r2SCAN run on Sr₂PdAuIn₄ in Amm2 finished: conventional cell volume = 404.2 Å³, number of formula units Z = 2, volume per atom = 25.26 Å³
r2SCAN+rVV10 run on Ac₂MgSiN₄ in I4̄ finished: unit cell volume (Z = 2) = 240.6 Å³, volume per atom = 15.04 Å³